Calculated properties

Crystal & Symmetry & Method & Remark & ΔE$_{f}$ [eV per atom] \\
\hline
orthorhombic Mg3 Sr2 Zn4 & Cmce & r2SCAN meta-GGA & - & -0.12 \\
hexagonal Bi2 Hf6 Zn1 & P$\bar{6}$2m & SCAN & doubtful: it includes the strain energy of another functional's geometry & -0.24 \\
trigonal Re1 Te4 W1 & P$\bar{3}$m1 & DFT-LDA & doubtful: it includes the strain energy of another functional's geometry & 0.07 \\
tetragonal Al2 Hf1 & I4$_{1}$/amd & r2SCAN meta-GGA & - & -0.47 \\